DFT results

| Crystal | Symmetry | Case | Functional | Remark | Result | measured |
|---|---|---|---|---|---|---|
| Bi1 I5 Sr4 | C2/m, No. 12 | Li(Sr) center, 4i Wyckoff site with reduced coordinates (0.5, 0, 0.76) | r2SCAN+rVV10 with HSE06 band edges | further charges may be stable | E_ZPL (electron capture, initial charge 0) 1.42 eV; lattice relaxation energy for electron capture by the 0 charge state 0.35 eV; mean phonon energy of the q → q − 1 electron-capture transition with q = 0 16 meV; lower limit of the Huang-Rhys parameter for electron capture at q = 0 21.9; classical activation energy for non-radiative electron capture by a centre of charge 0 0.81 eV; PL peak position for radiative electron capture by the 0 charge state 1.07 eV | - |
| Li2AgTiF8 | Cmmm | - | r²SCAN | - | calculated min. direct gap 1.32 eV | - |
| Si6 Ta2 V1 | C222, No. 21 | - | r²SCAN | - | density of electronic states g(E) within roughly 0.2 eV on either side of the Fermi level 0.360 states/eV per atom | - |
| zirconium diarsenide | Pnma, No. 62 | p-type conduction | HSE06+SOC | - | (S²σ/τ)_max at T = 300 K 3.4 ×10¹⁰ W/(m K² s); (S²σ/τ)_max at T = 600 K 7.7 ×10¹⁰ W/(m K² s); (S²σ/τ)_max at T = 900 K 11 ×10¹⁰ W/(m K² s) | - |
| beta-germanium(IV) nitride | P63/m, No. 176 | - | r²SCAN | - | average Bader volume per Ge atom 8.5 Å3; average Bader volume per N atom 15.0 Å3 | - |
| ordered CdTe0.5Se0.5 | R3m, No. 160 | - | HSE06+SOC | - | 600 K conductivity-to-relaxation-time ratio (undoped) 0.0014 ×10¹⁸ per Ω m s; 900 K conductivity-to-relaxation-time ratio (undoped) 0.032 ×10¹⁸ per Ω m s | - |
| P3221 CaIr2P2(0001) on F-43m BP(111)B | - | - | r2SCAN+rVV10 | - | work of separation 2.42 J m⁻²; shortest interatomic distance across the interface 2.21 Å; interfacial dipole shift -1.31 eV | - |
| CoTe2 | Pa-3 | - | r²SCAN | - | Curie temp. 445 K; T_ord (mean field) 522 K; Curie–Weiss temperature 522 K; magnon energy bandwidth 353 meV | CoTe2 (phase not stated): Curie-Weiss temperature = -540 K (90 to 723 K) |
| Ca4 N4 Si1 | P21/c, No. 14 | N(Si) center, optimal growth conditions for forming the defect | r2SCAN with HSE06 band edges | - | formation energy in the +1 charge state with the Fermi level at the valence band maximum 3.06 eV | - |
| R-3m Ba2NF(10-14) on Pm-3m PbTiO3(100) | - | - | r2SCAN+rVV10 with HSE06 band edges | - | valence band discontinuity ΔE_v (positive if higher in the film) 1.28 eV; conduction band discontinuity ΔE_c (positive if higher in the film) 0.41 eV | - |
| Zn5S3Te2 | C2 | -1.5% uniaxial strain along [010] | r²SCAN | - | softest optical mode frequency at q = 0 (negative if unstable) 76.18 cm⁻¹ | - |
| As2 Cu1 Rh1 Sr1 | I-4m2, No. 119 | - | r²SCAN | - | product of resistivity and electron mean free path along the least favourable axis 23.8 ×10⁻¹⁶ Ω m² | - |
| Au1 Mg1 O2 | Cmmm, No. 65 | p-type conduction | r2SCAN+SOC | The undoped crystal's own electrons and holes change the coefficient by 10 μV/K or more up to 10²⁰ per cm³ at 300 K, up to 10²⁰ at 600 K and up to 10²¹ at 900 K, and the second set's often at heavier doping and lower temperature too. Those values, of which some even have their sign reversed, hang on the overlap, and on giving electrons and holes the same relaxation time. r2SCAN can close a real gap. HSE06 gives these bands a gap of 0.37 eV | S at carrier concentration 1e+18 cm⁻³ and T = 300 K -27 μV/K; S at carrier concentration 1e+19 cm⁻³ and T = 300 K -26 μV/K; S at carrier concentration 1e+20 cm⁻³ and T = 300 K -14 μV/K; S at carrier concentration 1e+21 cm⁻³ and T = 300 K 23 μV/K | - |
| Br6 In2 Mg1 Sn1 | R3, No. 146 | - | r2SCAN+rVV10 | - | energy above the convex hull 70 meV atom⁻¹; E_coh 2.94 eV per atom; crystallographic density D_x 4.39 g/cm³; E_form (SOC) -0.986 eV per atom | - |
| As1 Ge2 Te3 Y6 | C2/m, No. 12 | - | r2SCAN+rVV10 | - | product of resistivity and electron mean free path along the least favourable axis 46.7 ×10⁻¹⁶ Ω m² | - |
| P1 Ru2 Si1 | P4/mmm, No. 123 | - | rev-vdW-DF2 | - | average volume per atom 13 Å³/atom | - |